DFT results

MgNiGa6 (R-3m)
functional: r²SCAN
elastic stiffness constant C11: 125 GPa
elastic stiffness constant C12: 48.3 GPa
elastic stiffness constant C13: 50.7 GPa
elastic stiffness constant C33: 78.8 GPa
elastic stiffness constant C44: 25.4 GPa
elastic stiffness constant C14: -15.0 GPa

ordered In0.8Ga0.2Sb (R3m)
functional: r²SCAN
lowest zone-centre optic mode frequency (negative when imaginary): 26.78 1/cm
average lattice thermal conductivity at 300 K: 11.44 W/mK
κph(300 K) perpendicular to the c axis: 12.01 W/mK
average κL at 300 K (isotopically pure): 11.52 W/mK

Sn2P2S6 (R-3)
functional: HSE
calculated Eg (monolayer): 2.32 eV

Sr2Ag4In5 (Fmmm)
functional: r²SCAN
volume-normalized absorption cross section of a small nanosphere in water (400–700 nm): 20 μm²/μm³
volume-normalized absorption cross section of a small nanosphere in water (700–1350 nm): 4.4 μm²/μm³

filled skutterudite GdFe4P12
functional: r²SCAN
rigidity modulus: 131 GPa
E-modulus: 311 GPa
transverse contraction ratio: 0.18
mass density: 5.34 g/cc
hydrostatic bulk modulus: 164 GPa
universal anisotropy factor AU: 0.01

Mg8PdCu2 (C2/m)
functional: r²SCAN
4d-projected local density of states at the Fermi level per eV per palladium atom: 0.11
3d-projected local density of states at the Fermi level per eV per copper atom: 0.041

tavorite lithium iron fluorosulphate (P-1)
functional: r2SCAN+U
elastic stiffness constant C11: 121 GPa
elastic stiffness constant C12: 53.2 GPa
elastic stiffness constant C13: 34.8 GPa
elastic stiffness constant C22: 97.9 GPa
elastic stiffness constant C23: 48.2 GPa
elastic stiffness constant C33: 83.0 GPa

SrLu2O4 (Pnma)
functional: r2SCAN+U ΔSCF, scaled to measurement
estimated energy of the first Ce³⁺ 4f–5d absorption band: 2.61 eV

ITZO glass (Zn:Sn:In = 38:37:25)
functional: r2SCAN with HSE06's shift
remark: a learned potential made the glass
refractive index at a wavelength of 633 nm: 2.086

Li2BaBiP (I4mm)
functional: HSE
remark: doubtful
calculated energy band gap: 0.22 eV

Nb2NiSi2 (Immm)
functional: SevenNet-0 (machine-learned potential)
bulk modulus B: 196 GPa

Sc3Se4 (C2/m), (201) surface
functional: r²SCAN
E_vac − EF: 4.06 eV

HfSiO4 glass, O vacancy defect, arithmetic mean over sites
functional: HSE
remark: this method failed its lab check; a learned potential made the glass
charge-state transition level (−/2−) referenced to the VBM: 5.37 eV
charge-state transition level (−/2−) under the CBM: 0.57 eV
charge-state transition level (2+/0) referenced to the VBM: 3.52 eV
charge-state transition level (2+/0) under the CBM: 2.42 eV
charge-state transition level (0/2−) referenced to the VBM: 5.41 eV
charge-state transition level (0/2−) under the CBM: 0.53 eV

Rb2PaNpO6 (P4/mmm)
functional: r2SCAN shifted to the HSE06 gap
direct absorption edge (α = 1 μm⁻¹): 3.39 eV
calculated E_onset − Eg: 0.42 eV
direct absorption edge (α = 10 μm⁻¹): 4.57 eV
optical absorption coefficient for vertical transitions at a wavelength of 589 nm: 0.00 per μm
η_max of an ideal 0.5 μm thick solar cell (direct transitions only): 0.5 %

C13H9N4S3 (P-1)
functional: r2SCAN+rVV10
3p orbital population per S atom (occupied states): 3.6
centroid of the occupied S 3p PDOS (E_VBM = 0): -5.08 eV

AgZn2AlTe4 (I-42m)
functional: phonons at Γ and the response to a field (r2SCAN+rVV10)
static dielectric constant used in AMSET: 10.1
effective polar optical phonon energy ħω_po: 26 meV

chalcopyrite CuInS2 (I-42d)
functional: r2SCAN+D3(BJ)
calculated minimum direct band gap: 0.429 eV
experiment: band gap = 1.5 eV (chalcopyrite)

melilite-type distrontium zinc disilicate, holes
functional: r2SCAN + spin-orbit coupling
300 K Seebeck coefficient when doped to 1e+18 carriers per cubic centimeter: 612 uV/K
300 K Seebeck coefficient when doped to 1e+19 carriers per cubic centimeter: 415 uV/K
300 K Seebeck coefficient when doped to 1e+20 carriers per cubic centimeter: 221 uV/K

Cu8SiGe3 (I4mm)
functional: HSE
remark: doubtful: it includes the strain energy of another functional's geometry
mixing enthalpy with respect to P4/nmm Cu2Ge and P4/nmm Cu2Si: 2.825 meV atom⁻¹

TiGa3 on AlGaSb2(110)
functional: r²SCAN
interfacial energy per unit area (γ_int): 1.06 J/m^2

ScInSe3 (Cmc21), electrons
functional: r2SCAN + spin-orbit coupling
remark: The undoped crystal's own electrons and holes change the coefficient by 10 μV/K or more up to 10¹⁸ per cm³ at 900 K, and the second set's often at heavier doping and lower temperature too. Those values hang on the gap, and on giving electrons and holes the same relaxation time. r2SCAN usually makes a gap too narrow. HSE06 gives these bands a gap of 1.29 eV
largest ratio of power factor to scattering time at 300 K: 13 ×10¹⁰ W/(m K² s)
largest ratio of power factor to scattering time at 600 K: 26 ×10¹⁰ W/(m K² s)
largest ratio of power factor to scattering time at 900 K: 38 ×10¹⁰ W/(m K² s)

Ba3Sc2ZrS7O2 (C2/m)
functional: MACE-MPA-0 (machine-learned potential)
remark: doubtful: the cell and its end members may not have kept one structure
mixing enthalpy with respect to P-3m1 Ba3Sc2ZrO9 and P-3m1 Ba3Sc2ZrS9: -74.22 meV atom⁻¹

TiC on AlGaAs2(110)
functional: r2SCAN with HSE06 band edges
remark: this method failed a lab check: a barrier's change between two contacts on one III–V crystal; this method failed a lab check: a barrier's change between two nitrides or other such compounds on Si or Ge
Schottky barrier Φn: 0.70 eV
Schottky barrier Φp: 1.04 eV

Ni2CoGa (C2/m)
functional: r²SCAN
g(EF): 0.63 per eV per atom